When electrons in SrTi(AsO4)2 in C2/m is calculated with HSE06+SOC, the Seebeck coefficient at 300 K and a carrier concentration of 1e+18 cm⁻³ is -602 μV K⁻¹, the Seebeck coefficient at 300 K and a carrier concentration of 1e+19 cm⁻³ is -404 μV K⁻¹, the Seebeck coefficient at 300 K and a carrier concentration of 1e+20 cm⁻³ is -206 μV K⁻¹ and the Seebeck coefficient at 300 K and a carrier concentration of 1e+21 cm⁻³ is -42 μV K⁻¹.

We ran r2SCAN meta-GGA on a chemically disordered alloy of Fe₀.₂₅₄Pt₀.₇₄₆ in Fm3̄m and found that its ΔH_f is -0.2 eV/atom.

When ZrMnB₄ in P6/mmm is calculated with r2SCAN meta-GGA, the ΔH_f is -0.7 eV/atom.

We ran r2SCAN+rVV10 on manganese bismuth telluride (Bi₂MnTe₄) in R3̄m and found that its Bader partial charge averaged over Bi sites is 0.77 e, its Bader partial charge averaged over Mn sites is 1.01 e and its Bader partial charge averaged over Te sites is -0.64 e.

When C₇H₁₁N₃O₄ in P2₁ is calculated with r2SCAN+rVV10, the valence-band separation E_v1 − E_v2 is 0.00 eV.

We ran r2SCAN meta-GGA on RbZrTi₄NbSi₁₀As₂ in Pmm2 and found that its magnetization M is 0.0 μ_B/atom.

We ran r2SCAN meta-GGA on Zn2SnO4 in P4122 and found that its C11 is 265 GPa, its C12 is 97.6 GPa, its C13 is 134 GPa, its C33 is 222 GPa, its C44 is 83.4 GPa and its C66 is 44.0 GPa.

We ran r2SCAN meta-GGA on Pb₂TiHfO₆ in P4mm and found that its ΔH_f is -2.6 eV/atom.